NiRhF₆ (R3̄) was studied in r2SCAN+U, where its C_V,m at 50 K equals 24.8 J/(mol K), its C_V,m at 100 K equals 72.0 J/(mol K), its C_V,m at 200 K equals 133.6 J/(mol K), its C_V,m at 298 K equals 162.4 J/(mol K), its C_V,m at 600 K equals 188.8 J/(mol K) and its C_V,m at 1000 K equals 195.2 J/(mol K).
Ni₃O (P6₃22) (lattice parameters set to Ni₃N values) was studied in PBEsol+DMFT, where its electronic heat capacity coefficient equals 36.628 mJ/(mol K²).
Within DFT-r2SCAN, YFe₂As₂ (I4/mmm) is found to have a formation energy relative to the convex hull of 154 meV atom⁻¹, a cohesive energy E_c of 4.46 eV/atom, a DOS at E_F of 0.30 per eV per atom, a γ_band of 3.55 mJ/(mol K²) and a ρ of 6.63 g/cm³.
Hf₆Ru₅Rh (Immm) was studied in DFT-r2SCAN, where its formation energy relative to the convex hull equals 17 meV atom⁻¹, its cohesive energy E_c equals 7.12 eV/atom, its DOS at E_F equals 0.37 per eV per atom, its γ_band equals 10.4 mJ/(mol K²), its ρ equals 13.75 g/cm³ and its E_form (SOC) equals -0.871 eV/atom.
YSc₅Mg₄ (P4/mmm) was studied in DFT-r2SCAN, where its formation energy relative to the convex hull equals 34 meV atom⁻¹, its cohesive energy E_c equals 3.13 eV/atom, its DOS at E_F equals 0.96 per eV per atom, its γ_band equals 22.7 mJ/(mol K²) and its ρ equals 2.78 g/cm³.
Within DFT-r2SCAN, Zr₂MnIr₃ (R3̄m) is found to have a formation energy relative to the convex hull of 46 meV atom⁻¹, a cohesive energy E_c of 6.79 eV/atom, a DOS at E_F of 0.82 per eV per atom, a γ_band of 11.64 mJ/(mol K²), a ρ of 13.66 g/cm³ and an E_form (SOC) of -0.807 eV/atom.
Zr-Al-Ti-O glass (cation ratio Zr:Al:Ti = 58:37:5) was studied in r2SCAN+rVV10 (remark: a learned potential made the glass), where its S_vib(300 K) equals 2.02 k_B per atom and its zero-point energy equals 76.1 meV atom⁻¹.
Within PBEsol+DMFT, LaNi₄Zn (Cmmm) is found to have an electronic heat capacity coefficient of 15.912 mJ/(mol K²).